Computed values

Crystal & Symmetry & Functional & Largest spin moment within a sphere [μB] \\
\hline
rhombohedral NbSeS & R3m & r2SCAN+rVV10 & 0.44 \\